DFT results

We ran RPBE on BaO6SrZr2 (space group Fm-3m, cubic) and found that its volume of the conventional unit cell is 607.6 Å³ and its number of atoms in the cell is 40.
We ran r2SCAN+U+rVV10 on O12Sn2Ti5 (space group P21/m, monoclinic) and found that its unit cell volume (38 atoms) is 757.0 Å³.
We ran r2SCAN meta-GGA on GeO4Sr2 (space group P-3m1, trigonal) and found that its volume of the conventional unit cell (Z = 2) is 240.5 Å³ and its volume per atom is 17.18 Å³.
We ran r2SCAN meta-GGA on δ-NOTa and found that its unit cell volume (12 atoms) is 156.9 Å³.
We ran PET-OMat-S (machine-learned potential) on AlHgSbSe (space group R3m, rhombohedral) and found that its conventional cell volume (hexagonal axes) is 364.8 Å³ and its number of atoms in the cell is 12.
When CuGeLaO (space group P4/nmm, tetragonal) is calculated with r2SCAN meta-GGA, the conventional cell volume (8 atoms) is 144.7 Å³.
When GeLi2S4Sr (space group I-42m, tetragonal) is calculated with PET-OMAD-S (machine-learned potential), the volume of the unit cell is 326.0 Å³ and the number of atoms in the cell is 16.
We ran r2SCAN meta-GGA on AgIrMgZn (space group F-43m, cubic) and found that its unit cell volume is 241.0 Å³, its number of formula units Z is 4 and its volume per atom is 15.06 Å³.
We ran r2SCAN meta-GGA on Ag2HgI4 (space group P-42m) and found that its unit cell volume (7 atoms) is 269.2 Å³.
We ran r2SCAN meta-GGA on BaLa2S4 (space group Pm) and found that its unit-cell volume (Z = 1) is 233.2 Å³.
We ran OFR2 on C2Ge2Si3Ta (space group P-4m2, tetragonal) and found that its unit cell volume (8 atoms) is 116.4 Å³.
When CrCu2O5Si (space group P4/nmm, tetragonal) is calculated with PBE+U, the cell volume is 193.3 Å³, the number of atoms in the cell is 18 and the volume per atom is 10.74 Å³.
We ran DFT (PBEsol) on cubic Laves phase Pd2Sr (space group Fd-3m, cubic) and found that its unit cell volume is 471.2 Å³ and its number of formula units Z is 8.
We ran DFT (PBE) on Zn2SSe (space group P-4m2) and found that its unit cell volume is 87.16 Å³, its number of formula units Z is 1 and its volume per atom is 21.79 Å³.
When Zn3TeSe2 (space group Imm2) is calculated with HSE06 hybrid DFT, the unit cell volume is 300.1 Å³, the number of atoms in the cell is 12 and the volume per atom is 25.01 Å³.
When rock-salt LuN is calculated with BEEF-vdW, the unit-cell volume (8 atoms) is 109.4 Å³.
We ran r2SCAN meta-GGA on GePd4Pt (space group P-6m2, hexagonal) and found that its unit-cell volume is 91.05 Å³ and its number of atoms in the cell is 6.
When Cl6LiRbTe (space group P312, trigonal) is calculated with PET-OMat-S (machine-learned potential), the conventional cell volume is 291.7 Å³ and the number of formula units Z is 1.
When Fe2GaO4 (space group Imma, orthorhombic) is calculated with r2SCAN+U, the volume of the unit cell (28 atoms) is 297.6 Å³.
When BePb2Zr6 (space group P-62m, hexagonal) is calculated with DFT (PBE), the unit cell volume is 200.0 Å³ and the number of formula units Z is 1.
When BInP2 (space group R3m, rhombohedral) is calculated with PET-OMAD-S (machine-learned potential), the unit cell volume (hexagonal axes, Z = 3) is 212.8 Å³.
We ran r2SCAN+rVV10 on Bi2PbSe4 (space group R-3m, rhombohedral) and found that its unit cell volume (hexagonal axes) is 608.8 Å³ and its number of formula units Z is 3.
When Co2Ge2Zr (space group I4/mmm, tetragonal) is calculated with HSE06 hybrid DFT, the cell volume V (Z = 2) is 142.1 Å³.
When Cl6Cs2GaLi (space group P4/mmm, tetragonal) is calculated with SevenNet-l3i5 (machine-learned potential), the unit-cell volume (Z = 1) is 289.2 Å³ and the volume per atom is 28.92 Å³.
We ran r2SCAN+rVV10 on TlAgHgTe2 (space group I-4m2) and found that its volume of the conventional unit cell is 293.2 Å³ and its number of formula units Z is 2.
When HgO6Ta2 (space group P42/mnm, tetragonal) is calculated with SevenNet-l3i5 (machine-learned potential), the cell volume V is 237.1 Å³ and the number of atoms in the cell is 18.
We ran DFT (PBE) on KAlSeS (space group I212121) and found that its conventional cell volume (Z = 4) is 445.4 Å³.
We ran r2SCAN+rVV10 on Ge4Se3Te (space group Pmn21, orthorhombic) and found that its volume of the conventional unit cell is 386.7 Å³ and its number of formula units Z is 2.
We ran r2SCAN meta-GGA on Au2In2Mg5Pd (space group P4/mbm, tetragonal) and found that its unit cell volume is 403.8 Å³, its number of formula units Z is 2 and its volume per atom is 20.19 Å³.
When NaO3Pd2 (space group R-3m, rhombohedral) is calculated with DFT (PBE), the cell volume (hexagonal axes) is 549.3 Å³ and the number of atoms in the cell is 36.
We ran r2SCAN meta-GGA on Al3IrZr2 (space group P63/mmc, hexagonal) and found that its unit cell volume is 204.1 Å³, its number of formula units Z is 2 and its volume per atom is 17.01 Å³.
We ran DFT-LDA on HfO4S2Sr2Zr (space group I4/m, tetragonal) and found that its cell volume V is 326.8 Å³ and its number of formula units Z is 2.